Calculated properties

- MnB$_{2}$O$_{4}$ in I-4, double counting: following, kelvin: 600: PBEsol+DMFT at 600 K with no U on the anions, paramagnetic paramagnet's gap by DMFT 4.6 eV, paramagnet's largest lasting local moment along one axis by DMFT 4.8 μB, largest instantaneous local moment along one axis by DMFT 4.84 μB
- Na3NiO3 in Cmc21, double counting: following, kelvin: 600: PBEsol+DMFT at 600 K, paramagnetic paramagnet's gap by DMFT 2.7 eV, paramagnet's largest lasting local moment along one axis by DMFT 2.6 μB, largest instantaneous local moment along one axis by DMFT 2.67 μB
- NaCo4Se4 in Pmm2, double counting: fixed, kelvin: 600: PBEsol+DMFT at 600 K with a fixed double counting, paramagnetic paramagnet's gap by DMFT 0.0 eV, mass enhancement by DMFT 2.3, electronic heat capacity coefficient γ by DMFT, per formula unit 97.6 mJ/(mol K²), paramagnet's largest lasting local moment along one axis by DMFT 1.1 μB, largest instantaneous local moment along one axis by DMFT 1.75 μB
- V$_{4}$SeS$_{8}$I$_{4}$ in P4/nmm, double counting: following, kelvin: 600: PBEsol+DMFT at 600 K, paramagnetic paramagnet's gap by DMFT 0.0 eV, paramagnet's largest lasting local moment along one axis by DMFT 1.2 μB, largest instantaneous local moment along one axis by DMFT 2.01 μB
- Ba2CoInO5 in Imma, double counting: following, kelvin: 600: PBEsol+DMFT at 600 K with no U on the anions, paramagnetic paramagnet's gap by DMFT 0.6 eV, paramagnet's largest lasting local moment along one axis by DMFT 3.4 μB, largest instantaneous local moment along one axis by DMFT 3.46 μB
- Li$_{4}$MgNi$_{3}$O$_{8}$ (lithium magnesium nickel oxide) in R-3m, double counting: following, kelvin: 600: PBEsol+DMFT at 600 K, paramagnetic paramagnet's gap by DMFT 0.0 eV, mass enhancement by DMFT 2.4, electronic heat capacity coefficient γ by DMFT, per formula unit 50.6 mJ/(mol K²), paramagnet's largest lasting local moment along one axis by DMFT 0.7 μB, largest instantaneous local moment along one axis by DMFT 1.30 μB
- CrThS$_{3}$ (chromium thorium sulfide) in Pnma, u: 5.8, double counting: following, kelvin: 600: PBEsol+DMFT at 600 K with U = 5.8 eV, paramagnetic paramagnet's gap by DMFT 0.6 eV, paramagnet's largest lasting local moment along one axis by DMFT 3.9 μB, largest instantaneous local moment along one axis by DMFT 4.00 μB
- Ca-Y-Fe compound Ca$_{8}$YFe in P-3m1, double counting: fixed, kelvin: 600: PBEsol+DMFT at 600 K with a fixed double counting, paramagnetic paramagnet's gap by DMFT 0.0 eV, mass enhancement by DMFT 1.2, electronic heat capacity coefficient γ by DMFT, per formula unit 43.9 mJ/(mol K²), paramagnet's largest lasting local moment along one axis by DMFT 0.8 μB, largest instantaneous local moment along one axis by DMFT 1.91 μB
- VSb$_{2}$ (vanadium diantimonide) in I4/mcm, double counting: fixed, kelvin: 600: PBEsol+DMFT at 600 K with a fixed double counting, paramagnetic paramagnet's gap by DMFT 0.0 eV, mass enhancement by DMFT 1.8, electronic heat capacity coefficient γ by DMFT, per formula unit 16.6 mJ/(mol K²), paramagnet's largest lasting local moment along one axis by DMFT 1.0 μB, largest instantaneous local moment along one axis by DMFT 2.16 μB
- NiPdO$_{2}$ (nickel palladium oxide) in R-3m, j: 0.3, double counting: following, kelvin: 600: PBEsol+DMFT at 600 K with J = 0.3 eV, paramagnetic paramagnet's gap by DMFT 0.0 eV, mass enhancement by DMFT 2.0, electronic heat capacity coefficient γ by DMFT, per formula unit 16.4 mJ/(mol K²), paramagnet's largest lasting local moment along one axis by DMFT 0.6 μB, largest instantaneous local moment along one axis by DMFT 1.27 μB
- Mn3Rh4As in R-3m, double counting: fixed, kelvin: 600: PBEsol+DMFT at 600 K with a fixed double counting, paramagnetic paramagnet's gap by DMFT 0.0 eV, paramagnet's largest lasting local moment along one axis by DMFT 4.0 μB, largest instantaneous local moment along one axis by DMFT 4.08 μB
- C14 HfFe$_{2}$ in P6$_{3}$/mmc, double counting: fixed, kelvin: 600: PBEsol+DMFT at 600 K with a fixed double counting, paramagnetic paramagnet's gap by DMFT 0.0 eV, mass enhancement by DMFT 2.1, electronic heat capacity coefficient γ by DMFT, per formula unit 34.7 mJ/(mol K²), paramagnet's largest lasting local moment along one axis by DMFT 0.9 μB, largest instantaneous local moment along one axis by DMFT 2.03 μB
- MoMnSi (molybdenum manganese silicide) in Cmcm, double counting: fixed, kelvin: 600: PBEsol+DMFT at 600 K with a fixed double counting, paramagnetic paramagnet's gap by DMFT 0.0 eV, mass enhancement by DMFT 1.9, electronic heat capacity coefficient γ by DMFT, per formula unit 16.0 mJ/(mol K²), paramagnet's largest lasting local moment along one axis by DMFT 1.0 μB, largest instantaneous local moment along one axis by DMFT 2.16 μB
- Ni-Pd-Cu-Zn compound Ni$_{2}$Pd$_{4}$CuZn in I4/mmm, double counting: following, kelvin: 600: PBEsol+DMFT at 600 K, paramagnetic paramagnet's gap by DMFT 0.0 eV, paramagnet's largest lasting local moment along one axis by DMFT 0.8 μB, largest instantaneous local moment along one axis by DMFT 1.11 μB
- Co-Pt-Be compound CoPtBe$_{2}$ in Fm-3m, double counting: fixed, kelvin: 600: PBEsol+DMFT at 600 K with a fixed double counting, paramagnetic paramagnet's gap by DMFT 0.0 eV, mass enhancement by DMFT 1.4, electronic heat capacity coefficient γ by DMFT, per formula unit 3.7 mJ/(mol K²), paramagnet's largest lasting local moment along one axis by DMFT 0.2 μB, largest instantaneous local moment along one axis by DMFT 1.31 μB
- CoSn(BO$_{3}$)$_{2}$ in R-3, double counting: following, kelvin: 600: PBEsol+DMFT at 600 K with no U on the anions, paramagnetic paramagnet's gap by DMFT 2.6 eV, paramagnet's largest lasting local moment along one axis by DMFT 2.9 μB, largest instantaneous local moment along one axis by DMFT 2.88 μB
- Li-Mn-Au-Al compound LiMnAuAl in F-43m, double counting: fixed, kelvin: 600: PBEsol+DMFT at 600 K with a fixed double counting, paramagnetic paramagnet's gap by DMFT 0.0 eV, paramagnet's largest lasting local moment along one axis by DMFT 3.7 μB, largest instantaneous local moment along one axis by DMFT 3.79 μB
- ZrVAs (zirconium vanadium arsenide) in Pnma, double counting: fixed, kelvin: 600: PBEsol+DMFT at 600 K with a fixed double counting, paramagnetic paramagnet's gap by DMFT 0.0 eV, mass enhancement by DMFT 1.2, electronic heat capacity coefficient γ by DMFT, per formula unit 5.2 mJ/(mol K²), paramagnet's largest lasting local moment along one axis by DMFT 0.2 μB, largest instantaneous local moment along one axis by DMFT 1.87 μB
- PbTiS$_{2}$ (lead titanium sulfide) in R-3m, double counting: fixed, kelvin: 600: PBEsol+DMFT at 600 K with a fixed double counting, paramagnetic paramagnet's gap by DMFT 0.0 eV, mass enhancement by DMFT 1.3, electronic heat capacity coefficient γ by DMFT, per formula unit 7.3 mJ/(mol K²), paramagnet's largest lasting local moment along one axis by DMFT 0.3 μB, largest instantaneous local moment along one axis by DMFT 1.51 μB
- Co-Ga compound Co$_{5}$Ga$_{3}$ in Immm, double counting: fixed, kelvin: 600: PBEsol+DMFT at 600 K with a fixed double counting, paramagnetic paramagnet's gap by DMFT 0.0 eV, mass enhancement by DMFT 2.9, electronic heat capacity coefficient γ by DMFT, per formula unit 96.1 mJ/(mol K²), paramagnet's largest lasting local moment along one axis by DMFT 1.1 μB, largest instantaneous local moment along one axis by DMFT 1.66 μB